Simulation summary

- Hf7TiO16 in P1: r2SCAN EFG V_zz (Ti) 3.83 ×10²¹ V/m², asymmetry parameter η of the Ti EFG tensor 0.84, absolute value of eQV_zz/h at the titanium nucleus 22.8 MHz, highest NQR transition frequency for Ti 4.52 MHz
- monoclinic NbCoNi₆ in C2/m: r2SCAN magnetic moment per atom 0.49 Bohr magnetons per atom
- Hg3ZnS2Se2 in P3m1, -0.5% uniaxial strain along [1-100]: r2SCAN V/N 26.1 A^3/atom
- orthorhombic WIr₅ in Cmmm: HSE06 wavenumber of the lowest-lying optical phonon at the Brillouin zone centre (negative if imaginary) 98.57 1/cm